compound	space group	functional	result
BaLa2Al2Si2	Imm2	DFT (r2SCAN)	volume of the conventional unit cell 384.7 Å³; number of formula units Z 2; volume per atom 27.48 Å³
SrCaPd2Ga4Si2	C2	hybrid DFT (HSE06)	conventional cell volume 378.5 Å³; number of formula units Z 2
Hg$_{2}$CdMgSe$_{4}$	R3m, No. 160	PET-MAD-S 1.6+D3(BJ) (machine-learned potential)	cell volume (hexagonal axes) 676.5 Å³; number of formula units Z 3
Sc$_{6}$AsS$_{5}$	C2/m, No. 12	r²SCAN+SOC	cell volume V (Z = 2) 435.8 Å³
InBiTe2	Cm	GAM	conventional cell volume 329.1 Å³; number of atoms in the cell 8; volume per atom 41.13 Å³
InCuPtMg	F$\bar{4}$3m, No. 216	r²SCAN+SOC	volume of the conventional unit cell 259.2 Å³; number of formula units Z 4
CuSrKF$_{6}$	P312, No. 149	DFT (r2SCAN)	volume of the conventional unit cell 143.5 Å³; number of formula units Z 1
TiC	P6$_{3}$mc, No. 186	DFT-PBE	unit cell volume 134.2 Å³; number of atoms in the cell 12